Computed values

AM05 predicts that Pd2CoSn in F-43m has a net magnetization of 0.32 μB per atom.
HSE06 predicts that ZrIrAuZn in I-4m2 has a softest optical mode frequency at q = 0 (negative if unstable) of 99.83 cm⁻¹.
r2SCAN+rVV10 predicts that the barium calcium selenide BaCa$_{2}$Se$_{3}$ in #164 has a specific heat c$_{v}$ at 298 K of 0.317 kJ/(kg K).
r²SCAN gives the Sc-Pd-Ga compound Sc$_{5}$PdGa$_{2}$ in #140 a Ga quadrupolar coupling constant C$_{Q}$ (absolute value) of 15.0 MHz and a maximum gallium nuclear quadrupole resonance (NQR) frequency of 8.62 MHz.
Meep, on r2SCAN+rVV10 with the gap of HSE06 gives the strontium rhenium nitride SrReN$_{3}$ in #57 a metalens zone efficiency at 633 nm of 79.8 %.
r²SCAN gives KHBrI in P1 a mean clamped-ion dielectric constant of 2.585 and a long-wavelength index of refraction (isotropic average) of 1.608.
r2SCAN+rVV10 predicts that a-Ta$_{16}$Si$_{6}$Al$_{4.7}$Ti$_{4.7}$O$_{68.6}$ (remark: a learned potential made the glass; this method failed its lab check; its conductivities tend to be low) has an Allen–Feldman thermal conductivity κ$_{AF}$ at T = 100 K of 0.353 W/(m·K), an Allen–Feldman thermal conductivity κ$_{AF}$ at T = 150 K of 0.483 W/(m·K), an Allen–Feldman thermal conductivity κ$_{AF}$ at T = 200 K of 0.578 W/(m·K), an Allen–Feldman thermal conductivity κ$_{AF}$ at T = 250 K of 0.650 W/(m·K), an Allen–Feldman thermal conductivity κ$_{AF}$ at T = 400 K of 0.778 W/(m·K) and an Allen–Feldman thermal conductivity κ$_{AF}$ at T = 500 K of 0.824 W/(m·K).
r²SCAN predicts that the Sc-Al-Sn compound Sc$_{6}$AlSn$_{2}$ in #189 has a μ$_{0M}$ of 0.28 T and a P(E$_{F}$) of 90 %.
r²SCAN predicts that the (10-10) face of Ni2In-type MnNiGe (top layer NiGe, then 2 Mn) has a mean in-plane tensile surface stress of 3.6 N/m.
HSE06 predicts that N on S's site in 1T-HfS2 in P-3m1 has a (0/-) acceptor level above the valence band of 0.03 eV and a (0/-) acceptor level below the conduction band of 1.85 eV.
r²SCAN predicts that the barium palladium thorium oxide Ba$_{4}$Pd$_{3}$ThO$_{12}$ in #166 has an electron DOS effective mass of 18 m₀, a N$_{c}$ at room temperature of 2e+21 per cm³, an energy offset of the second conduction band from the first of 0.00 eV, a m$_{h}$* of 4.5 m₀, an effective hole mass for density of states calculations of 8.6 m₀ and a valence-band effective DOS at room temperature of 6.3e+20 per cm³.
PET-OMat-S (machine-learned potential) gives InAlGa6Sb8 in Pm (close pair) a pair interaction energy E$_{int}$ (negative values indicate attraction) of 0.000 eV.
r²SCAN gives V2Ni9Sn in P4/mmm a L* (CIELAB colour) of 85, a colour parameter a* of 1, a b* of 1 and a CIE 1976 a,b chroma of 1.
mBEEF predicts that HgIn$_{2}$Te$_{2}$Se$_{2}$ in #3 has an effective mass of electrons of 0.12 m₀.
HSE06 + spin-orbit coupling predicts that n-type carriers in cubic antiperovskite Ba$_{3}$SnO has a S (600 K, doping 1e+18 cm⁻³) of 16 μV/K, a S (600 K, doping 1e+19 cm⁻³) of -21 μV/K, a S (600 K, doping 1e+20 cm⁻³) of -104 μV/K and a S (600 K, doping 1e+21 cm⁻³) of -67 μV/K.
r²SCAN gives YMg2Au2Zn2 in R-3m a density of states at the Fermi level of 0.45 per eV per atom.